r²SCAN predicts that Ta3NiAl2N (Fd-3m) has a free-carrier plasma frequency of 1.64 eV, an rms band velocity at the Fermi level of 1.95 ×10⁵ m/s and a λ × ρ_0 of 38.7 ×10⁻¹⁶ Ω m². r²SCAN predicts that AlZr4Se8 (F-43m, No. 216) has a formation energy per atom of -1.4 eV per atom. r²SCAN gives La3ONS2 (C2/m, No. 12) a lanthanum phonon band centre of 129 1/cm, an oxygen phonon band centre of 340 1/cm, a nitrogen phonon band centre of 412 1/cm and a sulfur phonon band centre of 197 1/cm. r²SCAN+U predicts that a (10-10)-oriented surface of Na14Mn2O9 (P-3, No. 147) (top layer Na, then NaO) has an empty surface state depth below E_C of 0.19 eV and a scalar surface stress ½ Tr f (positive if tensile) of 0.4 N/m.